Computed values

tetragonal Y<sub>3</sub>Rh<sub>5</sub>Si<sub>2</sub> (space group P4/mbm) was studied in r²SCAN, where its permittivity at 633 nm (ε1) equals -1.3 and its permittivity at 633 nm (ε2) equals 13.

tetragonal Ca<sub>2</sub>CoRu<sub>3</sub>B<sub>4</sub> (space group P-4m2) was studied in r²SCAN, where its permittivity at 633 nm (ε1) equals 5.1 and its permittivity at 633 nm (ε2) equals 10.

Ni4GeSi3 (space group P21/m) was studied in r²SCAN, where its permittivity at 633 nm (ε1) equals 7.3 and its permittivity at 633 nm (ε2) equals 22.

orthorhombic ScZnGaAl (space group Pmmm) was studied in r²SCAN, where its permittivity at 633 nm (ε1) equals 7.2 and its permittivity at 633 nm (ε2) equals 32.

CuAu6In (space group Amm2) was studied in r²SCAN, where its permittivity at 633 nm (ε1) equals -11 and its permittivity at 633 nm (ε2) equals 7.5.

Within r²SCAN, tetragonal Co<sub>2</sub>NiAl (space group I-4m2) is found to have a permittivity at 633 nm (ε1) of -2.8 and a permittivity at 633 nm (ε2) of 17.

Within r²SCAN, Cu2S (space group P21) is found to have a permittivity at 633 nm (ε1) of 9.7 and a permittivity at 633 nm (ε2) of 7.0.

Within r²SCAN, orthorhombic DyIrSi (space group Pnma) is found to have a permittivity at 633 nm (ε1) of 6.1 and a permittivity at 633 nm (ε2) of 13.

AuLa3N (space group Cmcm) was studied in r²SCAN+rVV10, where its permittivity at 633 nm (ε1) equals -3.1 and its permittivity at 633 nm (ε2) equals 12.

NiCuAu (space group Cmcm) was studied in r²SCAN, where its permittivity at 633 nm (ε1) equals -7.9 and its permittivity at 633 nm (ε2) equals 19.

BaAu4Bi (space group F-43m) was studied in r²SCAN, where its permittivity at 633 nm (ε1) equals -1.0 and its permittivity at 633 nm (ε2) equals 28.

orthorhombic SrYCuSi<sub>3</sub> (space group Fmmm) was studied in r²SCAN, where its permittivity at 633 nm (ε1) equals 7.1 and its permittivity at 633 nm (ε2) equals 16.